Simulation summary

ZrCrGaC [P3m1]; r2SCAN; unit cell volume (Z = 4): 230.7 Å³; volume per atom: 14.42 Å³
SnHgTl2Te4 [No. 121]; LDA; unit cell volume (Z = 2): 474.2 Å³
diamond (C); revPBE; volume of the conventional unit cell: 45.94 Å³; number of atoms in the cell: 8; volume per atom: 5.742 Å³
Al3GaInN5 [No. 44]; PET-OMat-S (machine-learned potential); cell volume V: 236.5 Å³; number of formula units Z: 2
Al3CoSc3Ge2 [No. 189]; HSE06; unit cell volume (9 atoms): 150.7 Å³
K3Bi2As3O12 [No. 15]; r2SCAN; unit-cell volume: 1234 Å³; number of atoms in the cell: 80; volume per atom: 15.43 Å³
GeSiO4 [No. 5]; PBE+D3(BJ); cell volume V: 367.6 Å³; number of formula units Z: 4
Zn2Zr4S [No. 12]; PBEsol; unit cell volume: 263.1 Å³; number of atoms in the cell: 14
rock-salt ScAs [No. 225]; PBE; unit-cell volume (Z = 4): 164.8 Å³
TiGe2O6 [No. 15]; PBEsol; cell volume V (36 atoms): 464.6 Å³
GeBi2Te4 [I-4m2]; GFN1-xTB (tight binding); volume of the unit cell: 409.3 Å³; number of formula units Z: 2
InAl2N3 [P3m1]; LDA; volume of the conventional unit cell (Z = 1): 70.61 Å³
UNaO3 [No. 62]; r2SCAN; cell volume V: 281.6 Å³; number of formula units Z: 4; volume per atom: 14.08 Å³
InHf2C MAX phase; HSEsol; unit cell volume (Z = 2): 137.9 Å³; volume per atom: 17.24 Å³
ScCsGeBr6 [No. 149]; r2SCAN; unit cell volume: 354.5 Å³; number of atoms in the cell: 9; volume per atom: 39.39 Å³
KScTi2O6 [Amm2]; SevenNet-l3i5 (machine-learned potential); cell volume V: 247.1 Å³; number of atoms in the cell: 20; volume per atom: 12.36 Å³